monoclinic Ag₆CuF₈ [C2/m] was studied in r²SCAN + spin-orbit coupling, where its spin-only magnetisation equals 0.05 T. Within r²SCAN + spin-orbit coupling, orthorhombic V₂Ni₃Rh₃ [Pmmm] is found to have a spin-only magnetisation of 0.07 T. Within r²SCAN + spin-orbit coupling, triclinic C₆H₁₂MnO₁₄P₂ [P1̄] is found to have a spin-only magnetisation of 0.18 T. Within r²SCAN + spin-orbit coupling, orthorhombic Ti₆Co₅Pd [Immm] is found to have a spin-only magnetisation of 0.37 T. tetragonal FeNiPd [I4mm] was studied in r²SCAN + spin-orbit coupling, where its spin-only magnetisation equals 1.25 T. Within r²SCAN + spin-orbit coupling, ThMn12-type ZrFe₁₂ is found to have a spin-only magnetisation of 2.10 T. Within r²SCAN + spin-orbit coupling, SrCoNiAs2 [I-4m2] is found to have a spin-only magnetisation of 0.23 T. trigonal NiPtBi [P3̄m1] was studied in r²SCAN + spin-orbit coupling, where its spin-only magnetisation equals 0.07 T. Within r²SCAN + spin-orbit coupling, η-Nb₃Fe₃N is found to have a spin-only magnetisation of 0.87 T. Within r²SCAN + spin-orbit coupling, KCr(C2O4)2·2H2O [C2/m] is found to have a spin-only magnetisation of 0.15 T. Within r²SCAN + spin-orbit coupling, Sc6FeTe2 [P-62m] is found to have a spin-only magnetisation of 0.12 T. Within r²SCAN + spin-orbit coupling, orthorhombic La₂Co₉Al [Cmmm] is found to have a spin-only magnetisation of 0.87 T. Within r²SCAN + spin-orbit coupling, monoclinic CrTiSe₄ [P2/m] is found to have a spin-only magnetisation of 0.21 T. AgV(SO4)2 [R-3] was studied in r²SCAN + spin-orbit coupling, where its spin-only magnetisation equals 0.16 T. Zr2Cr3Ir [Cmcm] was studied in r²SCAN + spin-orbit coupling, where its spin-only magnetisation equals 0.23 T.